r²SCAN gives CdZn$_{4}$O$_{5}$ (cadmium zinc oxide) in #160 (under biaxial strain of +3% in the (0001) plane, other dimensions fixed) an energy relative to the unstrained cell of 19.80 meV/atom and a mean in-plane stress, positive in tension of 7.897 GPa.

r²SCAN+rVV10 predicts that Sb2AsS2 in C2/m has a formation energy of -0.22 eV/atom.

r²SCAN + spin-orbit coupling gives holes in Bi3NbO7 in C2221 a Seebeck coefficient at 900 K (doping 1e+18 per cm³) of 797 μV/K, a Seebeck coefficient at 900 K (doping 1e+19 per cm³) of 599 μV/K, a Seebeck coefficient at 900 K (doping 1e+20 per cm³) of 401 μV/K and a Seebeck coefficient at 900 K (doping 1e+21 per cm³) of 202 μV/K.

r²SCAN predicts that intermetallic FeAgZn$_{6}$ in #123 has a magnetic moment of 0.00 μB/atom.

r²SCAN gives the neutral ruthenium vacancy in MnRuRhSb (manganese ruthenium rhodium antimonide) in #216 (Ru-rich limit) a formation energy of -0.14 eV.

r²SCAN gives a (010)-oriented surface of intermetallic Co$_{3}$Ga in #59 (outermost layer a half-occupied layer of Co, subsurface CoGa) a work function of 4.57 eV.

HSE gives pseudowollastonite (monocalcium silicate) in #15 a calculated least direct gap of 6.54 eV.

r²SCAN gives AuCu3-type Pd$_{3}$Mg a mean Bader basin volume (Mg) of 5.3 Å³ and a mean Bader basin volume (Pd) of 18.5 Å³.

r²SCAN gives IrOF4 in I4/m a density of 5.89 g/cm³ and a cohesive energy of 3.65 eV/atom.

HSE gives monoclinic Dy2O3 in C2/m (remark: 4f levels left out) a calculated band gap of 5.58 eV. Experiment gives Dy2O3 (Ia-3) a band gap of 5.0 eV.

HSE predicts that CuZrTiS4 in Imma has a sizes of the largest moments within atomic spheres (Ti) of 0.76 μB.

EAM (force field) predicts that intermetallic Ti$_{5}$Mo$_{3}$ in #123 (uniaxial [001] strain of -2.25%) has a volume of 16.6 Å³/atom.